DFT results

With PBEsol, we obtain for TiAlO3 in Pnma, No. 62 (remark: other calculations of this phase find no net moment) a total magnetic moment of 1.00 μB per formula unit.
Calculations on Li2Y2S3 in R-3m, No. 166 with r²SCAN+rVV10 yield a net magnetisation of 0.00 μB per formula unit.
With r²SCAN+rVV10, we obtain for As2Te3 in P-31c, No. 163 a magnetic moment of 0.00 μB per formula unit.
With r2SCAN, we obtain for CaLaO2(O2) in Cm, No. 8 a total magnetic moment per formula unit of 1.00 μB.
With r²SCAN+rVV10, we obtain for CuC4N6 in P42/mnm, No. 136 (remark: another spin order may be lower) a magnetic moment of 1.00 μB/formula unit.
Calculations on Tl2CoP2O7 in P-421m, No. 113 with r2SCAN yield a net magnetic moment of 0.00 μB/formula unit.
Calculations on Li4MoFe8 in I4/m, No. 87 with r2SCAN yield a total spin moment per formula unit of 20.32 μB.
Calculations on Ti2InN MAX phase with r²SCAN+rVV10 yield a net magnetic moment of 0.00 μB per formula unit.